## SrO2 (space group #139)
r2SCANh results
unit cell volume: 82.92 Å³
number of atoms in the cell: 6

## CsTlRuO4 (space group #82)
r2SCAN+rVV10 results
unit cell volume (14 atoms): 387.2 Å³

## NiCu2Al2 (space group #160)
EAM (force field) results
remark: doubtful: it relaxed to a cell whose proportions differ from the given one's by over 8%
unit cell volume (hexagonal axes): 205.1 Å³
number of formula units Z: 3

## CHAsO (space group #36)
optB86b-vdW results
unit cell volume (16 atoms): 164.0 Å³
volume per atom: 10.25 Å³

## Ti2Ge (space group #140)
PET-OMat-S (machine-learned potential) results
unit cell volume (Z = 4): 196.8 Å³

## BaLaNb2O7 (space group #74)
DFT (r2SCAN) results
unit cell volume (44 atoms): 631.4 Å³

## RhNiCu2 (space group #25)
DFT (r2SCAN) results
unit cell volume: 47.85 Å³
number of atoms in the cell: 4

## SbSiTe4 (space group #2)
r2SCAN+rVV10 results
unit cell volume: 2392 Å³
number of atoms in the cell: 72
volume per atom: 33.22 Å³

## NaAlTe2 (space group #122)
r2SCAN+rVV10 results
unit cell volume: 530.1 Å³
number of atoms in the cell: 16
volume per atom: 33.13 Å³

## SrGa2As2 (space group #194)
DFT (PBEsol) results
unit cell volume (Z = 2): 240.3 Å³

## B2 TiAl (space group Pm-3m)
DFT (PBE) results
unit cell volume: 32.32 Å³
number of atoms in the cell: 2

## Ti5NbCo6 (space group Immm)
DFT (PBEsol) results
unit cell volume: 304.6 Å³
number of atoms in the cell: 24

## Pd5Mn (space group #65)
DFT (r2SCAN) results
unit cell volume (12 atoms): 179.1 Å³
volume per atom: 14.92 Å³

## ScHfAg (space group #62)
DFT (PBEsol) results
unit cell volume: 241.6 Å³
number of formula units Z: 4
volume per atom: 20.14 Å³

## InRhO3 perovskite
DFT (r2SCAN) results
unit cell volume (20 atoms): 220.8 Å³
volume per atom: 11.04 Å³

## MgCd2Se3 (space group #186)
PET-MAD-S 1.6 (machine-learned potential) results
unit cell volume (Z = 2): 335.8 Å³
volume per atom: 27.98 Å³

## CdZnO2 (space group #160)
DFT (PBEsol) results
unit cell volume (hexagonal axes): 165.3 Å³
number of atoms in the cell: 12

## Rb4SnO4 (space group #2)
DFT (PBE) results
unit cell volume: 427.3 Å³
number of atoms in the cell: 18

## Sr2Rh3Sn (space group #166)
DFT (r2SCAN) results
unit cell volume (hexagonal axes): 370.3 Å³
number of formula units Z: 3

## Mg2Pt9Au (space group #123)
r2SCAN+SOC results
unit cell volume: 184.0 Å³
number of formula units Z: 1
volume per atom: 15.34 Å³

## Zr2Ag3Ge (space group #25)
DFT (r2SCAN) results
unit cell volume: 110.9 Å³
number of atoms in the cell: 6

## YNb6Sn6 (space group #191)
DFT (r2SCAN) results
unit cell volume: 278.1 Å³
number of atoms in the cell: 13

## HfZr2CrN4 (space group #5)
MACE-MPA-0 (machine-learned potential) results
unit cell volume: 361.7 Å³
number of atoms in the cell: 32

## Cd2PbS2Te (space group #156)
hybrid DFT (HSE06) results
unit cell volume (6 atoms): 192.3 Å³